Computed values

## NbH (Cccm)
PET-MAD-S 1.6 (machine-learned potential) results
unit cell volume: 82.81 Å³
number of atoms in the cell: 8

## monoclinic GaZn2Y3 (No. 12)
DFT (PBEsol) results
unit cell volume (Z = 2): 262.8 Å³
volume per atom: 21.90 Å³

## rhombohedral CaSnC2O6 (No. 148)
r2SCAN meta-GGA results
conventional cell volume (hexagonal axes, Z = 3): 394.8 Å³

## Al4NPAs2 (P-42m)
HSE06 hybrid DFT results
volume of the unit cell (Z = 1): 147.1 Å³
volume per atom: 18.38 Å³

## hexagonal close-packed zinc
WC results
unit-cell volume: 26.94 Å³
number of atoms in the cell: 2

## monoclinic MnZnSnCuSe4 (No. 5)
HSE06 hybrid DFT results
volume of the unit cell (16 atoms): 408.2 Å³

## Sb2POBr (P4/nmm)
DFT-LDA results
conventional cell volume (10 atoms): 213.6 Å³
volume per atom: 21.36 Å³

## SnNi3S4 (P-43m)
GAM results
cell volume V (Z = 1): 152.1 Å³
volume per atom: 19.01 Å³

## monoclinic PbSbS2Br (No. 12)
MACE-MPA-0+D3(BJ) (machine-learned potential) results
cell volume: 566.5 Å³
number of formula units Z: 4
volume per atom: 28.33 Å³

## triclinic rubidium dichromate (No. 2)
r2SCAN meta-GGA results
unit cell volume: 789.4 Å³
number of formula units Z: 4

## tetragonal InNi4Sr2Sb3 (No. 115)
r2SCAN meta-GGA results
unit-cell volume: 204.8 Å³
number of atoms in the cell: 10

## HfVGe (P4/nmm)
r²SCAN+SOC results
unit cell volume: 98.25 Å³
number of formula units Z: 2